First-principles data

* SrEuGe2N4 [I-4]: r2SCAN+U magnon bandwidth 0.61 meV, exchange stiffness 0.04 pJ/m
* BaSrCaFeO6 [F-43m]: r²SCAN magnon bandwidth 25 meV
* La2Ni9In [Cmmm]: r²SCAN magnon bandwidth 202 meV